DFT results

r²SCAN+D3(BJ) run on monoclinic InGa₃Se₄ [#8] finished: conventional cell volume (16 atoms) = 411.9 Å³
r²SCAN+SOC run on orthorhombic V₂PdSi₂ [#71] finished: conventional cell volume (10 atoms) = 136.2 Å³
PBEsol run on tetragonal SrCaTi₂O₆ [#121] finished: conventional cell volume = 228.9 Å³, number of atoms in the cell = 20
r2SCAN run on tetragonal Y₃Ta₂N₅O₂ [#139] finished: conventional cell volume = 319.1 Å³, number of formula units Z = 2
r2SCAN run on monoclinic Ta₃VN₄O₄ [#8] finished: conventional cell volume = 311.9 Å³, number of atoms in the cell = 24
PBEsol run on monoclinic Ti₂NbC [#12] finished: conventional cell volume (8 atoms) = 111.1 Å³, volume per atom = 13.88 Å³
SevenNet-l3i5 (machine-learned potential) run on Zr2GeSiO8 [Cmm2] finished: conventional cell volume (24 atoms) = 264.2 Å³
PBE run on monoclinic ScInGaAlN₄ [#10] finished: conventional cell volume = 85.23 Å³, number of formula units Z = 1, volume per atom = 10.65 Å³
r2SCAN run on orthorhombic Au₂GeSSe₂ [#36] finished: conventional cell volume (Z = 4) = 658.0 Å³, volume per atom = 27.41 Å³
PBEsol run on tetragonal Mn₅FeCo₄ [#123] finished: conventional cell volume = 110.0 Å³, number of formula units Z = 1
PET-OMat-S+D3(BJ) (machine-learned potential) run on cubic zinc oxide [#216] finished: conventional cell volume = 97.00 Å³, number of atoms in the cell = 8
r2SCAN run on monoclinic RbXeF₇ [#8] finished: conventional cell volume = 301.9 Å³, number of formula units Z = 2, volume per atom = 16.77 Å³
PET-OMat-S (machine-learned potential) run on tetragonal Nb₄Mn [#87] finished: conventional cell volume = 168.8 Å³, number of formula units Z = 2
LAK run on LiNbPtZn [F-43m] finished: conventional cell volume (Z = 4) = 241.6 Å³
HSE06 run on orthorhombic silicon diselenide [#72] finished: conventional cell volume (12 atoms) = 444.1 Å³, volume per atom = 37.01 Å³
r2SCAN run on orthorhombic Lu₅BiSe₄ [#71] finished: conventional cell volume = 472.0 Å³, number of atoms in the cell = 20
r2SCAN run on tetragonal MoPd₈ [#139] finished: conventional cell volume (18 atoms) = 267.5 Å³
PBEsol run on monoclinic CdZnO₂ [#8] finished: conventional cell volume = 111.5 Å³, number of atoms in the cell = 8
PBEsol run on orthorhombic Pt₃Au [#65] finished: conventional cell volume = 123.7 Å³, number of formula units Z = 2
PBEsol run on Nb3Au [Pm-3n] finished: conventional cell volume = 138.2 Å³, number of atoms in the cell = 8, volume per atom = 17.28 Å³
PBE run on trigonal MgCdZnO₃ [#156] finished: conventional cell volume (Z = 1) = 82.61 Å³
r2SCAN run on tetragonal Sc₁₂ZnAl₃ [#123] finished: conventional cell volume (16 atoms) = 347.5 Å³
r2SCAN run on hexagonal SrZn₂ [#194] finished: conventional cell volume = 266.6 Å³, number of formula units Z = 4, volume per atom = 22.22 Å³
optB88-vdW run on rhombohedral AlGaO₃ [#161] finished: conventional cell volume (hexagonal axes, Z = 6) = 280.7 Å³, volume per atom = 9.357 Å³